First-principles data

[r²SCAN+U] CuFeF6 (space group R-3, rhombohedral), absolute temperature 300 K: lattice thermal conductivity = 9.6 W/(m K), isotopically pure lattice thermal conductivity = 9.6 W/(m K), lattice thermal conductivity in 100 nm grains = 7.3 W/(m K), lattice thermal diffusivity = 3.3 mm²/s, isochoric heat capacity = 2.87 MJ/(m³ K), heat capacity weighted anharmonic linewidth percent of frequency = 1.8
[r²SCAN] LuCuSn (space group P6_3mc, hexagonal): plasma frequency = 2.33 eV, rms Fermi velocity = 5.99 ×10⁵ m/s, resistivity times mean free path = 57.6 ×10⁻¹⁶ Ω m², lowest plasma frequency = 1.56 eV, highest plasma frequency = 2.64 eV, resistivity times mean free path along best axis = 46.4 ×10⁻¹⁶ Ω m²
[HSE06] Nb3WCo2Si4 (space group C2): volume = 13.6 Å³/atom
[HSE06 with spin-orbit coupling] BaCu3S3 (space group Pm-3n, cubic): computed band gap = 0.00 eV
[r²SCAN] NbPt6Zn (space group P4/mmm): permittivity at 633 nm (ε1) = 11, permittivity at 633 nm (ε2) = 32
[r²SCAN+rVV10] YSnSe (space group I4/mmm): electrons per atom (filled shells, Y 4d) = 1.9, electrons per atom (filled shells, Sn 5s) = 1.4, band centre from the Fermi level (filled shells, Sn 5s) = -7.30 eV, electrons per atom (filled shells, Sn 5p) = 2.8, electrons per atom (filled shells, Se 4p) = 4.7, band centre from the Fermi level (filled shells, Se 4p) = -3.29 eV
[r²SCAN] Ba6Y2W3O18 (space group R-3m, rhombohedral), (10-14) facet, top layer Ba, then O: outer atoms move out from slab middle (Ba) = -0.19 Å
[r²SCAN+rVV10 with HSE06 band edges] RbPaS3 (space group Pm-3m, cubic), Pa(i) (remark: further charges may be stable): transition level above valence band (+5/+4) = 0.01 eV, transition level below conduction band (+5/+4) = 2.11 eV, transition level above valence band (+4/+3) = 0.93 eV, transition level below conduction band (+4/+3) = 1.19 eV, transition level above valence band (+3/+2) = 1.19 eV, transition level below conduction band (+3/+2) = 0.94 eV
[r²SCAN] Y4TlIn3 (space group P4/mmm, tetragonal): absorption of a small sphere in water (400 to 700 nm) = 15 μm²/μm³, absorption of a small sphere in water (700 to 1350 nm) = 3.8 μm²/μm³
[r²SCAN with HSE06 band edges] β-Li3TaO4 (space group C2/c), F on O's site, site 8f at 0.2 0.12 0.37 (remark: further charges may be stable): transition level above valence band (+1/0) = 4.50 eV, transition level below conduction band (+1/0) = 1.71 eV
[r²SCAN+rVV10 with HSE06 band edges] MoTe2 (molybdenum(IV) telluride) (space group P-6m2, hexagonal), I(Te), 2h site at (1/3, 2/3, 0.08): emission width at 300 K (hole capture at charge 0) = 0.19 eV
[r²SCAN] Ti4CoBi2 (space group I4/mcm, tetragonal): shear modulus = 55 GPa, Young's modulus = 137 GPa